DFT results

Within r2SCAN, SrTiN2 in P4/nmm is found to have an energy above hull of 0.0 meV/atom, a cohesive energy of 5.62 eV/atom and a density of 4.68 g/cm³.
Within PBEsol, the (100) face of palladium tin telluride (Pd6SnTe2) in I4mm (4.0 Å film) is found to have a work function of 4.76 eV.
Within r2SCAN, Ti8VBi2 intermetallic in C2/m is found to have a mean Bader charge (Ti) of 0.49 e, a mean Bader charge (V) of -0.86 e and a mean Bader charge (Bi) of -1.54 e.
RbNb3O8 in P21/m was studied in HSE06, where its volume equals 17.2 Å³/atom.
Within r²SCAN+rVV10, thallium ruthenium chloride (TlRuCl6) in R-3m is found to have a nearest neighbours (Ru–Cl) of 2.30 Å and a nearest neighbours (Tl–Cl) of 3.31 Å.
Within r²SCAN and HSE06, chalcopyrite FeCuS2 is found to have a highest polar longitudinal frequency of 400 cm-1.
Within r2SCAN, Ta3Mo5 in R-3m is found to have a volume of 16.4 Å³/atom.
C10H11Cl4CuN3 in P-1 was studied in r²SCAN+rVV10, where its volume equals 11.6 Å³/atom.
Zn2Ga2Al3 intermetallic in P-1 was studied in r2SCAN, where its nearest neighbours (Zn–Zn) equals 2.60 Å, its nearest neighbours (Ga–Ga) equals 2.67 Å, its nearest neighbours (Ga–Al) equals 2.68 Å and its nearest neighbours (Zn–Al) equals 2.68 Å.
Within r2SCAN, potassium thallium rhenium bromide (KTl2ReBr8) in P2/m is found to have a mean spins with what they induce (Re) of 1.99 μB.
Within r²SCAN with HSE06 band edges, the S_Se defect in ordered ZnSe0.2S0.8 in I-4m2 (in the growth that favours it most) is found to have a formation energy with Fermi level in mid gap of -0.07 eV.
Within SCAN, ZnHg3SeSTe2 in P3m1 (1 + 1 superlattice) is found to have a formation energy of -0.24 eV/atom.
europium beryllium oxide (Eu3BeO5) in Pnma was studied in r2SCAN, where its plasma frequency equals 0.38 eV, its rms Fermi velocity equals 0.22 ×10⁵ m/s, its resistivity times mean free path equals 84.0 ×10⁻¹⁶ Ω m², its lowest plasma frequency equals 0.24 eV, its highest plasma frequency equals 0.49 eV and its resistivity times mean free path along best axis equals 51.9 ×10⁻¹⁶ Ω m².
Within r²SCAN+SOC, potassium titanium fluoride (K2TiF8) in C2/m is found to have a valence spin splitting of 0.00 meV, a valence spin splitting coefficient α of 0.00 eV Å, a conduction spin splitting of 0.00 meV and a conduction spin splitting coefficient α of 0.00 eV Å.
Within r2SCAN, BaIrPtGa2 intermetallic in P4/nmm is found to have a calculated band gap with spin-orbit coupling of 0.00 eV.
YSc2Au6 intermetallic in C2/m was studied in r2SCAN, where its permittivity at 633 nm (ε1) equals 1.8 and its permittivity at 633 nm (ε2) equals 17.
Li2CdI4 in Cmmm was studied in r²SCAN+D3(BJ), where its volume equals 30.7 Å³/atom.
Within r2SCAN, MgRu2Sn in Fm-3m is found to have a states at Fermi level with spin-orbit coupling of 0.86 per eV per atom.
Within r²SCAN with HSE06 band edges, the V_Cu defect in silver copper sulfide (AgCuS) in Pnma (in the growth that favours it most) is found to have a formation energy with Fermi level in mid gap of 0.05 eV.
Within r²SCAN+rVV10, thallium lead selenide (Tl4PbSe3) in I4/mcm is found to have a hydrostatic bulk modulus of 38.6 GPa.
Within HSE06, melt-quenched amorphous Si0.7Al0.16La0.14O0.925N0.617 (remark: a learned potential made the glass) is found to have a calculated gap with tail states of 4.570 eV.
samarium tin fluoride (SmSnF7) in P21/c was studied in r2SCAN, where its electron density of states mass equals 0.82 m_e, its effective density of conduction states at 300 K equals 1.9e+19 per cm³, its distance to the next conduction band equals 0.56 eV, its hole mass equals 27 m_e, its hole density of states mass equals 19 m_e and its effective density of valence states at 300 K equals 2e+21 per cm³.
P4/nmm SnO(001) on I-42m Cu2ZnGeSe4(001) was studied in r²SCAN+rVV10, where its work of separation equals 0.617 J/m², its shortest distance across equals 2.63 Å and its interface dipole equals -0.531 eV.
CuC3N3H4Br in P-1 was studied in r²SCAN+rVV10, where its electron mass within layers equals 2.6 m_e, its electron density of states mass equals 5.0 m_e, its effective density of conduction states at 300 K equals 2.8e+20 per cm³, its distance to the next conduction band equals 0.11 eV, its hole mass equals 16 m_e and its hole mass within layers equals 13 m_e.